Calculated properties

formula; symmetry; method; heat capacity at constant volume (50 K) [J/(mol K)]; heat capacity at constant volume (100 K) [J/(mol K)]; heat capacity at constant volume (200 K) [J/(mol K)]; heat capacity at constant volume (298 K) [J/(mol K)]; heat capacity at constant volume (600 K) [J/(mol K)]; heat capacity at constant volume (1000 K) [J/(mol K)]
ordered AgTe0.5Se0.5S; Cc, #9; r²SCAN+rVV10; 34.2; 53.4; 67.2; 71.1; 73.8; 74.4